At the LDA level, LaSnBi intermetallic in Cmcm (compare: elements) shows a V$_{0}$ (LDA) of 29.31 A^3/atom and a formation energy in the local density approximation of -0.785 eV/atom.

At the LDA level, BeAl4B2O10 in P21/c (compare: mixture) shows a V$_{0}$ (LDA) of 7.67 A^3/atom and a formation energy in the local density approximation of -3.170 eV/atom.